- Ti₃Nb₂V₂N₇ (titanium niobium vanadium nitride) (R3m, #160), biaxial ε_∥ = +0.75%, (0001) plane: PET-MAD-S 1.6 (machine-learned potential) mean atomic volume 10 Å3/atom
- PtPdV6Si4 (Pm): DFT-r2SCAN mean atomic volume 13 Å3/atom
- Li₂AgTcF₈ (lithium silver technetium fluoride) (Cmmm, #65): DFT-r2SCAN mean atomic volume 12 Å3/atom
- Sr₂Cu₂CdO₂Se₂ (I4/mmm, #139): DFT-PBEsol mean atomic volume 18 Å3/atom